First-principles data

| formula | symmetry | system | theory | result |
|---|---|---|---|---|
| Y2O2(CN2) | P-3m1, No. 164 | - | HSE06 | computed Eg^dir 5.20 eV; computed E_gap with SO coupling 5.20 eV |
| Ti5GeSb3 | P63/mcm, No. 193 | - | r²SCAN | optical absorption per unit volume of a small spherical particle in water between 400 and 700 nm 15 μm²/μm³; optical absorption per unit volume of a small spherical particle in water between 700 and 1350 nm 5.8 μm²/μm³ |
| tetragonal Si3Ge(110) [diamond structure (100)]/tetragonal BaO2(001) interface | - | - | r²SCAN+rVV10 with HSE06 band edges | VBO (Si3Ge − BaO2) 0.759 eV; CBO (Si3Ge − BaO2) -2.27 eV |
| Zn3Hg3S5Se | P1, No. 1 | - | r²SCAN | electron effective mass 0.11 m_0 |
| TlPuO3(SeO3) | P1, No. 1 | - | r²SCAN | effective mass of electrons at an angle of 4° to the crystallographic b axis 8.6 m_0 |
| Pr2O2BrCl | P4mm, No. 99 | - | r²SCAN | minimum Pr–O interatomic distance 2.36 Å; minimum Pr–Cl interatomic distance 3.19 Å; minimum Pr–Br interatomic distance 3.28 Å |
| Na2AgOsCl8 | P2/m, No. 10 | - | r²SCAN+rVV10 | avg. Bader charge (Na) 0.88 e; avg. Bader charge (Ag) 0.72 e; avg. Bader charge (Os) 1.65 e; avg. Bader charge (Cl) -0.52 e |
| BaPd2Ge2 | P4/nmm, No. 129 | - | r²SCAN | minimum Pd–Ge interatomic distance 2.55 Å; minimum Ba–Ge interatomic distance 3.42 Å |
| hexagonal TaB2(10-11) deposited on orthorhombic RuGa2(111), lattice match 2 | - | - | r²SCAN+rVV10 | shortest interfacial contact distance 2.02 Å; interface dipole Δ -0.0693 eV |
| NaSrAs | F-43m, No. 216 | (110) face, film thickness 10.1 Å | revTPSS | computed Eg (direct) 1.277 eV |
| Ni4Pt3 | Immm, No. 71 | - | r²SCAN | imaginary part of the interband dielectric function at 3 eV 12; imaginary part of the interband dielectric function at 5 eV 5.2 |
| CaBe2Ge2 | P4/nmm, No. 129 | - | r²SCAN | density of electronic states at εF 0.14 per eV per atom |